Calculated properties

At the r²SCAN level, PdPtAgBi (F-43m) shows an optical reflectivity R at 450 nm of 51 %, an optical reflectivity R at 550 nm of 50 %, an optical reflectivity R at 633 nm of 43 % and an optical reflectivity R at 650 nm of 42 %.
According to r²SCAN, MgIn2 (Cmcm) has an optical reflectivity R at 450 nm of 90 %, an optical reflectivity R at 550 nm of 90 %, an optical reflectivity R at 633 nm of 90 % and an optical reflectivity R at 650 nm of 90 %.